Compound & Space group & Method & Result \\
\hline
CaAgO2 & P4/mmm & TPSS & volume of the conventional unit cell (4 atoms) 52.46 Å³ \\
trigonal Ta2Si & P-3m1 & HSE & volume of the unit cell (3 atoms) 52.39 Å³ \\
CrB-type VB & Cmcm & r2SCAN-L & unit cell volume 72.11 Å³; number of atoms in the cell 8 \\
orthorhombic Ni4Sn & Imma & r²SCAN & unit-cell volume 245.8 Å³; number of atoms in the cell 20 \\
Mo2GeSn & R-3m & rev-vdW-DF2 & cell volume (hexagonal axes) 543.2 Å³; number of atoms in the cell 24 \\
2H-Si0.5Ge0.5 & - & PET-OMat-S (machine-learned potential) & volume of the unit cell 87.79 Å³; number of atoms in the cell 4 \\
orthorhombic Ag3Sn & - & HSE & volume of the conventional unit cell 152.6 Å³; number of formula units Z 2; volume per atom 19.07 Å³ \\
BiP2O6F & P21/c & r2SCAN+rVV10 & unit cell volume (Z = 4) 545.2 Å³ \\